Simulation summary

When CuSr₂ [C2/m] is calculated with r2SCAN+rVV10, the elastic constant C44 is 13.7 GPa, the elastic constant C55 is 10.5 GPa, the elastic constant C66 is 9.4 GPa, the elastic constant C15 is 0.4 GPa, the elastic constant C25 is 0.4 GPa and the elastic constant C35 is -1.1 GPa.
When FeMn₄O₈ [C2/m] is calculated with r2SCAN+U, the elastic constant C46 is 1.7 GPa.